First-principles data

| Formula | Case | Method | Remark | me* [m₀] |
|---|---|---|---|---|
| cubic perovskite NaNbO3 | at 8 GPa | r2SCAN meta-GGA | doubtful | 0.41 |